Computed values

We ran r²SCAN, of the electrons alone, at long wavelengths on Rb2PbGeBr6 in Pc and found that its index of refraction (n) is 1.954 and its birefringence is 0.123.
We ran r²SCAN+D4 on tungsten(VI) oxide in Cmcm and found that its net magnetization is 0.00 μ_B/atom.
We ran DFT-r2SCAN on ScCo2Si2 in I4/mmm and found that its calculated E_g is 0.00 eV.
We ran DFT (LDA) on L12 LaPd3 and found that its DOS near E_F (about ±0.2 eV) is 0.237 states/eV per atom and its avg. Fermi velocity v_F is 7.525 10⁵ m/s.
When Tc6RuRh in P-6m2 is calculated with DFT-r2SCAN, the mean atomic volume is 14.0 Å^3/atom.
When carbon in Fd-3m (uniaxial [001] strain of +0.8%) is calculated with RPBE, the lowest ω_opt(Γ) (< 0 if imaginary) is 1267 cm-1.
When S_{Sn}^{0} (site 4 of 4) in Pb2Sn4S3Se3 in Pm (24-atom supercell) is calculated with DFT-PBE, the calculated occupied-unoccupied gap is 0.000 eV.
We ran DFT-PBEsol on HfSiC2 in P3m1 (uniaxial [1-100] strain of +3%) and found that its lowest ω_opt(Γ) (< 0 if imaginary) is 165.7 cm-1, its orientation-averaged phonon thermal conductivity at 300 K is 36.61 W/(m·K), its κ_lat ⊥ c at 300 K is 41.94 W/(m·K) and its average κ_L at 300 K (isotopically pure) is 37.38 W/(m·K).
We ran r²SCAN+rVV10 on Hg3Au2S4 in Pban and found that its mass density is 8.22 g/cm^3, its decomposition energy (negative if stable) is 52 meV/atom and its cohesive energy of the solid is 2.60 eV atom⁻¹.
We ran DFT-r2SCAN on NaCaPt2In in Imm2 and found that its net magnetization is 0.00 μ_B/atom.
When AuCdSi3As5 in P1 is calculated with DFT-HSE06, the calculated lowest direct bandgap is 0.76 eV.
We ran DFT-r2SCAN on LaAg3(PO4)3 in Fm-3c and found that its net magnetization is 0.00 μ_B/atom.
We ran DFT-PBEsol on Ru2GeTa in P4/mmm and found that its mass density is 13.02 g/cm^3.
We ran DFT-r2SCAN on KInCl4 in Pnma (spin-unpolarized) and found that its mean atomic volume is 32.6 Å^3/atom.
When BaAc2O4 in P63/mmc is calculated with DFT-r2SCAN, the mass density is 8.02 g/cm^3, the decomposition energy (negative if stable) is 33 meV/atom and the cohesive energy of the solid is 6.25 eV atom⁻¹.
We ran DFT-r2SCAN on K3Na3(NO2)Br5 in Cm and found that its mean atomic volume is 26.7 Å^3/atom.
We ran DFT-r2SCAN on Li2FeSiO4 in Pmn21 (bands: r2scan) and found that its energy width W of the d bands nearest the Fermi level is 2.26 eV, its t_max (frontier d bands) is 0.165 eV and its spread of the on-site energies of the frontier d orbitals is 1.94 eV.
We ran DFT-r2SCAN on LaYAc2O6 in P21/c and found that its mass density is 7.57 g/cm^3, its decomposition energy (negative if stable) is 41 meV/atom and its cohesive energy of the solid is 6.87 eV atom⁻¹.
We ran DFT-r2SCAN on RuWN in P4/nmm and found that its DOS near E_F (about ±0.2 eV) is 0.683 states/eV per atom.
We ran DFT-r2SCAN on Sr2ZnTeO6 in R-3m and found that its ΔE_f is -2.17 eV atom⁻¹.
We ran WC on Mo2RhCu in P4mm and found that its DOS near E_F (about ±0.2 eV) is 1.187 states/eV per atom and its avg. Fermi velocity v_F is 2.368 10⁵ m/s.
When Y2MgMnO6 in P21/c is calculated with r²SCAN+U (remark: the magnetic order is undecided), the largest atom-resolved magnetic moment is 2.60 μB, the net magnetization is 0.32 T and the energy advantage of parallel spin alignment over the best alternative arrangement is 0.0 meV per magnetic atom.
We ran DD-r²SCANH on orthorhombic lithium titanyl phosphate and found that its calculated E_g is 6.49 eV.
When LaPt3B2 in P6/mmm is calculated with DFT-r2SCAN, the mass density is 14.05 g/cm^3, the decomposition energy (negative if stable) is 268 meV/atom, the cohesive energy of the solid is 6.15 eV atom⁻¹ and the density of states at the Fermi energy is 0.51 per eV per atom.